compound & symmetry & theory & remark & total spin moment [μB per formula unit] \\
\hline
monoclinic NiNaO$_{2}$ & - & r2SCAN+rVV10 & - & 1.0 \\
FeDySi & P4/nmm & DFT (PBEsol) & other calculations of this phase find no net moment & 5.11 \\
EuCa$_{3}$O$_{4}$ & P4/mmm & r2SCAN+rVV10 & the magnetic order is undecided & 7.00 \\
PtYSi & Imm2 & r2SCAN meta-GGA & - & 0.00 \\
CoBaNa$_{2}$O$_{4}$ & I$\bar{4}$2m & r2SCAN+U & - & 5.00 \\
MoSi$_{2}$O$_{6}$ & C2/c & r2SCAN+U & - & 2.00 \\
1T-NbTe2 & P-3m1 & r2SCAN+rVV10 & - & 0.00 \\
GaCo$_{2}$Ge & Fm$\bar{3}$m & r2SCAN meta-GGA & - & 1.45 \\